| Formula | Symmetry | Functional | Remark | Magnetic moment per formula unit [μB] |
|---|---|---|---|---|
| cubic TiMoMnAl | F-43m | r²SCAN | - | 2.2 |
| tetragonal MnFeGe2 | P4/mmm | GGA-PBEsol | other calculations of this phase find no net moment | 0.68 |
| tetragonal MgZrCoIn | P42/mmc | r²SCAN | another spin order may be lower | 1.18 |
| Eu2GaAl | R3m | rVV10 | another spin order may be lower | 14.85 |
| monoclinic Li7O2 | P21/m | r²SCAN | - | 0.00 |
| double perovskite Ba2ZnMoO6 | - | r²SCAN | - | 0.00 |
| hexagonal Mn3Cu7Sb3 | P63/m | GGA-PBE | - | 0.00 |
| monoclinic RbKMoCl4Br2 | C2 | GGA-PBEsol | another spin order may be lower | 2.00 |
| NbTiFe | Imma | r²SCAN | doubtful; another spin order may be lower | 1.12 |
| Cr2Fe3Sn3 | Pmmm | r²SCAN | another spin order may be lower | 12.27 |
| tetragonal Cs3Mn3InAsF9 | P-421m | r²SCAN | - | 0.00 |
| tetragonal Ti3Au5 | P4/mmm | AM05 | - | 0.01 |